1. Zr2NiP2 in P63/mmc, (10-10) surface, ending in P (out of Zr2P) over 2 Zr (out of Zr2P) and Ni2P2: DFT (r2SCAN) direction-averaged surface stress (tensile positive) 2.6 N/m
2. Sc8Ti9WB36 in R-3m, (01-12) surface: DFT (PBEsol) E_surf 3.10 J/m^2